Simulation summary

Compound; Space group; Case; Functional; Remark; Result; measured
Ba₂SeH₂; I4/mmm, tetragonal; +0.8% axial strain in the [100] direction; HSE06 hybrid DFT; doubtful: two programs disagree under PBEsol; hole conductivity effective mass (directional harmonic mean) 2.094 m_e; -
CdZn4SeTe4; R3m; -; r2SCAN meta-GGA; -; hole conductivity effective mass (directional harmonic mean) 0.307 m_e; -
calcite-type InBO3; R-3c; +2% uniaxial strain along [1-100]; r2SCAN meta-GGA; -; "hole conductivity effective mass (directional harmonic mean) 1.519 m_e; strain energy 2.884 meV atom⁻¹; uniaxial stress σ (positive in tension) 4.601 GPa"; -
Al₂CF₂; P3̄m1, trigonal; -; DFT-LDA; doubtful; hole conductivity effective mass (directional harmonic mean) 0.569 m_e; -
InSiCN; P3m1, trigonal; -; DFT (PBEsol); -; "hole conductivity effective mass (directional harmonic mean) 0.530 m_e; G_VRH 98.75 GPa; polycrystalline Young's modulus (Hill) 248.6 GPa; elastic stiffness c11 310.5 GPa; elastic stiffness c12 96.31 GPa"; -
zinc blende Si₀.₅Sn₀.₅; -; +1.5% equibiaxial strain in (111), other strain components zero; r2SCAN meta-GGA; -; "hole conductivity effective mass (directional harmonic mean) 0.095 m_e; strain energy 5.957 meV atom⁻¹; ⟨σ_∥⟩ (tension positive) 2.266 GPa"; -
YAP (YAlO₃); -; +2% isotropic strain within the (100) plane; DFT (PBEsol); -; "hole conductivity effective mass (directional harmonic mean) 1.003 m_e; strain energy 9.112 meV atom⁻¹; ⟨σ_∥⟩ (tension positive) 7.165 GPa"; -
CuGaSi2O6; R3; at 10 GPa; GLLB-SC; doubtful; hole conductivity effective mass (directional harmonic mean) 4.346 m_e; -
wurtzite CdSe; P63mc; +2.4% uniaxial strain along [1-100], other dimensions held; DFT (PBEsol); -; "hole conductivity effective mass (directional harmonic mean) 0.164 m_e; strain energy 3.629 meV atom⁻¹; uniaxial stress σ (positive in tension) 1.707 GPa"; unstrained CdSe (P63mc): hole mass 0.6 m_e (density-of-states)
Y₆MoO₁₂; R3̄, rhombohedral; -; r2SCAN+D3(BJ); -; hole conductivity effective mass (directional harmonic mean) 2.161 m_e; -
Be₂Hg₂ZnTe₅; I4̄m2, tetragonal; -; DFT (PBEsol); -; "hole conductivity effective mass (directional harmonic mean) 0.157 m_e; G_VRH 22.16 GPa; polycrystalline Young's modulus (Hill) 57.97 GPa; elastic stiffness c11 83.29 GPa; elastic stiffness c12 24.66 GPa"; -
LiYPdSi; F4̄3m, cubic; -; DFT (PBEsol); -; "hole conductivity effective mass (directional harmonic mean) 0.279 m_e; G_VRH 44.14 GPa; polycrystalline Young's modulus (Hill) 116.0 GPa; elastic stiffness c11 149.4 GPa; elastic stiffness c12 81.22 GPa"; -
CuAgC₄N₆; Amm2, orthorhombic; SL with (m, n) = (2, 2); r2SCAN+D3(BJ); doubtful; hole conductivity effective mass (directional harmonic mean) 6.706 m_e; -
BeCdHgSe₃; P3m1, trigonal; -0.5% isotropic strain within the (0001) plane; MVS; -; hole conductivity effective mass (directional harmonic mean) 0.385 m_e; -
BiTaS₄; I4₁/a, tetragonal; -; r2SCAN meta-GGA; -; hole conductivity effective mass (directional harmonic mean) 0.773 m_e; -
CaCdPH; P6₃mc, hexagonal; +2% isotropic strain within the (0001) plane; DFT (PBEsol); doubtful: two programs disagree under PBEsol; hole conductivity effective mass (directional harmonic mean) 0.615 m_e; -